{"formula": "SnRu₄TaYGe", "sg": "P4/mmm", "xc": "DFT-r2SCAN", "total magnetic moment per formula unit [μB]": 0.00}
{"formula": "Be₃TeSe₂", "sg": "I4̄m2", "xc": "r2SCAN+rVV10", "total magnetic moment per formula unit [μB]": 0.00}
{"formula": "FeLuO₃", "sg": "R3̄c", "xc": "DFT-PBEsol", "remark": "another spin order may be lower", "total magnetic moment per formula unit [μB]": 2.37}
{"formula": "Y₂RbSbS₅", "sg": "Cmc2₁", "xc": "r2SCAN+rVV10", "total magnetic moment per formula unit [μB]": 0.00}
{"formula": "CoNaH₂BP₂O₉", "sg": "P2₁/c", "xc": "r2SCAN+U", "total magnetic moment per formula unit [μB]": 3.00}
{"formula": "InMnLiBr₄", "sg": "P2₁/m", "xc": "r2SCAN+U+rVV10", "total magnetic moment per formula unit [μB]": 0.00}
{"formula": "HfMn₃La₄O₁₂", "sg": "P1̄", "xc": "DFT-PBE", "total magnetic moment per formula unit [μB]": 0.00}
{"formula": "ZnAg₅Pd₆", "sg": "P4/mmm", "xc": "DFT-r2SCAN", "total magnetic moment per formula unit [μB]": 0.00}
{"formula": "IrNi3", "sg": "R-3m", "xc": "DFT (LDA)", "total magnetic moment per formula unit [μB]": 2.11}
{"formula": "CrSr₂BaF₈", "sg": "P1̄", "xc": "DFT-r2SCAN", "total magnetic moment per formula unit [μB]": 4.00}
{"formula": "VCo₂O₄", "sg": "P4₁", "xc": "r2SCAN+U", "total magnetic moment per formula unit [μB]": 1.00}
{"formula": "Ag2Sr8Se9", "sg": "R-3m", "xc": "DFT-PBE", "total magnetic moment per formula unit [μB]": 0.00}
{"formula": "SrZnVO₅H", "sg": "P2₁2₁2₁", "xc": "r2SCAN+rVV10", "total magnetic moment per formula unit [μB]": 0.00}
{"formula": "Fe3Co", "sg": "Cmcm", "xc": "DFT-r2SCAN", "total magnetic moment per formula unit [μB]": 9.8}
{"formula": "magnesium manganite (MgMn₂O₄)", "sg": "I4₁/a", "xc": "DFT (LDA)", "remark": "not the ground state", "total magnetic moment per formula unit [μB]": 8.00}
{"formula": "MnRb₂F₅", "sg": "Cmc2₁", "xc": "r2SCAN+U", "remark": "the magnetic order is undecided", "total magnetic moment per formula unit [μB]": 4.0}
{"formula": "Rh₂NiLi", "sg": "Imm2", "xc": "DFT-r2SCAN", "total magnetic moment per formula unit [μB]": 0.00}
{"formula": "BaSb2", "sg": "P21/m", "xc": "r2SCAN+rVV10", "total magnetic moment per formula unit [μB]": 0.00}
{"formula": "T-phase bismuth ferrite", "xc": "DFT-PBEsol", "remark": "not the ground state", "total magnetic moment per formula unit [μB]": 4.72}
{"formula": "PdCuNiCo", "sg": "Pmm2", "xc": "DFT (LDA)", "remark": "another spin order may be lower", "total magnetic moment per formula unit [μB]": 2.51}
{"formula": "IrBa₆O", "sg": "P3̄1m", "xc": "r2SCAN+rVV10", "total magnetic moment per formula unit [μB]": 0.63}
{"formula": "SnNaSb", "sg": "R3̄m", "xc": "DFT-r2SCAN", "total magnetic moment per formula unit [μB]": 0.00}
{"formula": "Cu₃Co₇", "sg": "P3m1", "xc": "DFT-PBE", "remark": "another spin order may be lower", "total magnetic moment per formula unit [μB]": 11.45}
{"formula": "OsCuC5N6O", "sg": "I4mm", "xc": "PBEsol+U", "remark": "another spin order may be lower", "total magnetic moment per formula unit [μB]": 1.00}